Computed values

Crystal, Symmetry, Case, Functional, Remark, Hole effective mass mh* harmonically averaged over directions [m_0]
Sn₃Ge₅Se₈, Cm, -, TASK, -, 0.474
MgAgScSe₃, Cm, using the MgAgGaSe₃ cell parameters, rSCAN, doubtful, 1.167
Pb3SrTa2O9, P-3m1, -, TPSS, doubtful, 2.514
C₁₂H₈AgN₅O₃, C2, pressurized to 4.5 GPa, HSE06+D3(BJ), doubtful, 3.958